Crystal & Symmetry & Theory & Remark & B/G & Longitudinal elastic wave velocity (vl) [km s⁻¹] & S-wave velocity VS [km s⁻¹] & Average elastic wave velocity vm [km s⁻¹] & Debye temp. [K] & Glass limit of κ_lat [W/m·K] \\
\hline
ErGa2 & P6/mmm, No. 191 & r2SCAN & metallic, and in good metals electrons carry most of the heat & 1.37 & 4.47 & 2.72 & 3.01 & 329 & 0.74 \\